Task: estimate the DFT-PBEsol result for rhombohedral MnZrO₃ (space group #161) (remark: not the ground state).
Answer: cell volume (hexagonal axes) 359.3 Å³ and number of formula units Z 6

Task: estimate the DFT-r2SCAN result for orthorhombic GdPdGe (space group #59).
Answer: unit cell volume (24 atoms) 476.2 Å³ and volume per atom 19.84 Å³

Task: estimate the DFT-r2SCAN result for tetragonal Cr₂FeRh₉ (space group #123).
Answer: volume of the conventional unit cell 162.5 Å³, number of formula units Z 1 and volume per atom 13.54 Å³

Q: What does DFT-PBEsol give for monoclinic GaAsP₂Se₆ (space group #4)?
A: The unit cell volume is 474.7 Å³ and the number of atoms in the cell is 20.

Q: What does rMS-RPBEl give for rock-salt NbC (space group #225)?
A: The unit-cell volume is 89.65 Å³ and the number of formula units Z is 4.

Q: What does PET-OMat-S (machine-learned potential) give for trigonal Rb₂PtC₂ (space group #164)?
A: The cell volume is 135.6 Å³, the number of atoms in the cell is 5 and the volume per atom is 27.12 Å³.

Task: estimate the rev-vdW-DF2 result for In3B3N4P2 (space group P3m1).
Answer: cell volume (Z = 1) 161.8 Å³

Task: estimate the DFT-PBE result for BiCuSeO (space group P4/nmm).
Answer: cell volume V 142.3 Å³ and number of atoms in the cell 8

Task: estimate the MACE-MPA-0 (machine-learned potential) result for rhombohedral Mn₂Fe₄CdPb (space group #166).
Answer: cell volume V (hexagonal axes, 24 atoms) 346.9 Å³

Q: What does DFT-r2SCAN give for Cu5AuSn2 (space group Amm2)?
A: The unit-cell volume (16 atoms) is 241.8 Å³.

Q: What does r2SCAN+D3(BJ) give for monoclinic Y₄AlGaN₆ (space group #12)?
A: The unit cell volume is 306.7 Å³ and the number of formula units Z is 2.

Task: estimate the r2SCANh result for YBi7Ti16O44 (space group P1).
Answer: unit cell volume (Z = 1) 823.5 Å³

Task: estimate the GFN1-xTB (tight binding) result for monoclinic ordered Si₀.₅Ge₀.₅ (space group #8).
Answer: unit cell volume 277.1 Å³ and number of atoms in the cell 12

Task: estimate the r2SCAN+D3(BJ) result for NaCdBi (space group F-43m).
Answer: unit cell volume 349.6 Å³ and number of formula units Z 4

Task: estimate the PET-OMat-S (machine-learned potential) result for Zr2CoCu (space group Pm).
Answer: unit cell volume 67.98 Å³, number of atoms in the cell 4 and volume per atom 16.99 Å³

Task: estimate the DFT-r2SCAN result for orthorhombic Y₄Se₃S₃ (space group #26).
Answer: volume of the unit cell 466.1 Å³ and number of formula units Z 2

Q: What does rVV10 give for VZr3S7Se (space group P3m1)?
A: The conventional cell volume is 266.3 Å³ and the number of atoms in the cell is 12.

Q: What does SG4 give for monoclinic Ir₂As₃N (space group #4)?
A: The unit cell volume is 185.1 Å³ and the number of atoms in the cell is 12.

Q: What does DFT-PBEsol give for monoclinic ordered RbK₀.₅Na₀.₅PtC₂ (space group #8)?
A: The unit cell volume (20 atoms) is 473.6 Å³ and the volume per atom is 23.68 Å³.

Task: estimate the DFT-r2SCAN result for Sc4Ir7As6 (space group Im-3m).
Answer: unit cell volume 546.7 Å³ and number of atoms in the cell 34

Q: What does r2SCAN+U give for maricite-type NaFePO₄?
A: The unit cell volume (28 atoms) is 320.6 Å³.

Task: estimate the DFT-PBEsol result for Y₂C electride (space group #166).
Answer: unit-cell volume (hexagonal axes, Z = 3) 200.7 Å³

Q: What does PW91 give for orthorhombic SrHgPBr (space group #25)?
A: The unit cell volume (4 atoms) is 123.0 Å³.

Task: estimate the r2SCAN+U result for rhombohedral Cu₂Mn₄Ta₄O₁₅ (space group #167).
Answer: cell volume (hexagonal axes) 1794 Å³, number of atoms in the cell 150 and volume per atom 11.96 Å³